Formula & Symmetry & Method & Cell volume (hexagonal axes, Z = 3) [Å³] \\
\hline
Ca2Au17 & R-3m & r2SCAN meta-GGA & 1117 \\